Simulation summary

RbTlOsCl6 (C2) by r²SCAN+rVV10 => energy above hull 95 meV/atom, cohesive energy 3.35 eV/atom, density 4.24 g/cm³, formation energy with spin-orbit coupling -1.156 eV/atom
CsCu3Zn2V2O10Cl (C2) by r2SCAN meta-GGA => energy above hull 17 meV/atom, cohesive energy 4.63 eV/atom, density 4.22 g/cm³